Simulation summary

Pu$_{3}$NpCs$_{3}$Te$_{8}$ (R$\bar{3}$m, #166)
functional: r2SCAN+rVV10
cohesive energy: 3.94 eV/atom
density: 6.20 g/cm³
formation energy with spin-orbit coupling: -1.351 eV/atom

Ba2Sr5Ca4 (C2/m)
functional: r²SCAN
cohesive energy: 1.91 eV/atom
density: 2.51 g/cm³

MgSr$_{2}$Ba (P4mm, #99)
functional: r²SCAN
cohesive energy: 1.85 eV/atom
density: 2.83 g/cm³

Sr$_{2}$Ba (I4/mmm, #139)
functional: r²SCAN
cohesive energy: 1.86 eV/atom
density: 2.88 g/cm³

BiSBr (bismuth sulfobromide) (P3m1, #156)
functional: AFQMC
cohesive energy: 2.912 eV/atom

Br (Cmce)
functional: r2SCAN+rVV10
cohesive energy: 1.48 eV/atom
density: 4.35 g/cm³
observed: cohesive energy 1.22 eV per atom (solid, 0 K), density 4.05 g/cm³ (orthorhombic, 123 K)